{"compound": "CaIn₃", "space_group": "Pm3̄m", "method": "PBEsol", "remark": "doubtful", "mean Fermi velocity [10⁵ m/s]": 9.514}
{"compound": "YBi", "space_group": "Pm3̄m", "method": "r2SCAN", "remark": "doubtful", "mean Fermi velocity [10⁵ m/s]": 3.359}
{"compound": "NiAs-type ZrTe", "method": "WC", "remark": "doubtful", "mean Fermi velocity [10⁵ m/s]": 3.229}
{"compound": "AgAuIn₂", "space_group": "Amm2", "method": "r2SCAN+SOC", "remark": "doubtful", "mean Fermi velocity [10⁵ m/s]": 11.46}
{"compound": "AlYGaSn", "space_group": "Pmmm", "method": "LDA", "mean Fermi velocity [10⁵ m/s]": 6.879}
{"compound": "B2 RhMg", "method": "PBEsol", "mean Fermi velocity [10⁵ m/s]": 5.430, "shear modulus (Hill average) [GPa]": 64.31, "Young's modulus (Hill average) [GPa]": 165.6, "elastic constant C11 [GPa]": 188.4, "elastic constant C12 [GPa]": 100.2, "elastic constant C44 [GPa]": 82.87}